Formula, Symmetry, Functional, Enthalpy of formation [eV/atom]
KLi2CuF8, P-1, r2SCAN meta-GGA, -2.12